orthorhombic Ca2MgCu2 intermetallic in Immm was studied in r2SCAN meta-GGA, where its ρλ along the worst axis equals 14.3 ×10⁻¹⁶ Ω m².
monoclinic Fe2PdSe4 (iron palladium selenide) in C2/m was studied in r2SCAN meta-GGA, where its ρλ along the worst axis equals 46.1 ×10⁻¹⁶ Ω m².
Within r2SCAN meta-GGA, YNi2B in P6222 is found to have a ρλ along the worst axis of 46.4 ×10⁻¹⁶ Ω m².
Within r2SCAN meta-GGA, La2Ag2Ga in C2/m is found to have a ρλ along the worst axis of 32.0 ×10⁻¹⁶ Ω m².
Within r2SCAN meta-GGA, hexagonal LaCo2Si (lanthanum cobalt silicide) in P63/mmc is found to have a ρλ along the worst axis of 14.1 ×10⁻¹⁶ Ω m² and a transport spin polarization of 22 %.
Within r2SCAN meta-GGA, tetragonal Pt2CuSn intermetallic in I4/mmm is found to have a ρλ along the worst axis of 15.6 ×10⁻¹⁶ Ω m².
CoNi2Ir in Pmm2 was studied in r2SCAN meta-GGA, where its ρλ along the worst axis equals 9.72 ×10⁻¹⁶ Ω m² and its transport spin polarization equals 46 %.
Y2MgRh2 in C2/c was studied in r2SCAN meta-GGA, where its ρλ along the worst axis equals 25.6 ×10⁻¹⁶ Ω m².
trigonal NbWMn4 intermetallic in P-3m1 was studied in r2SCAN meta-GGA, where its ρλ along the worst axis equals 38.6 ×10⁻¹⁶ Ω m².
tetragonal Ca2NiPt3Sb4 (calcium nickel platinum antimonide) in P-4m2 was studied in r2SCAN meta-GGA, where its ρλ along the worst axis equals 25.8 ×10⁻¹⁶ Ω m².
tetragonal LaRuAl5 intermetallic in P4/mmm was studied in r2SCAN meta-GGA, where its ρλ along the worst axis equals 25.7 ×10⁻¹⁶ Ω m².
monoclinic Ba4AgN (barium silver nitride) in P21/c was studied in r2SCAN meta-GGA, where its ρλ along the worst axis equals 131 ×10⁻¹⁶ Ω m².
Within r2SCAN meta-GGA, NiRh2Ir3 in C2/c is found to have a ρλ along the worst axis of 8.45 ×10⁻¹⁶ Ω m² and a transport spin polarization of -40 %.
orthorhombic Ag2Ga10Sn intermetallic in Fmmm was studied in r2SCAN meta-GGA, where its ρλ along the worst axis equals 14.8 ×10⁻¹⁶ Ω m².
Within r2SCAN meta-GGA, tetragonal Mg2AuIn2 intermetallic in I4/mmm is found to have a ρλ along the worst axis of 10.7 ×10⁻¹⁶ Ω m².
Within r2SCAN meta-GGA, tetragonal GaSb2O6 in P42/mnm is found to have a ρλ along the worst axis of 30.4 ×10⁻¹⁶ Ω m².
Within r2SCAN meta-GGA, tetragonal Au2Zn2In intermetallic in I4/mmm is found to have a ρλ along the worst axis of 12.3 ×10⁻¹⁶ Ω m².
tetragonal Y4CuGa3 intermetallic in P4/mmm was studied in r2SCAN meta-GGA, where its ρλ along the worst axis equals 20.1 ×10⁻¹⁶ Ω m².
Within r2SCAN meta-GGA, orthorhombic Ca2Au3Al2 intermetallic in Cmcm is found to have a ρλ along the worst axis of 32.7 ×10⁻¹⁶ Ω m².
La2Rh3Sn5 in Ibam was studied in r2SCAN meta-GGA, where its ρλ along the worst axis equals 44.8 ×10⁻¹⁶ Ω m².
monoclinic SrMg intermetallic in C2/m was studied in r2SCAN meta-GGA, where its ρλ along the worst axis equals 20.1 ×10⁻¹⁶ Ω m².
orthorhombic VNiAs2 (vanadium nickel arsenide) in Pnma was studied in r2SCAN meta-GGA, where its ρλ along the worst axis equals 32.8 ×10⁻¹⁶ Ω m².
Within r2SCAN meta-GGA, orthorhombic Mg2Pd8Sb (magnesium palladium antimonide) in Immm is found to have a ρλ along the worst axis of 20.2 ×10⁻¹⁶ Ω m².
Within r2SCAN meta-GGA, rhombohedral YSc2Pd4Ga intermetallic in R-3m is found to have a ρλ along the worst axis of 16.9 ×10⁻¹⁶ Ω m².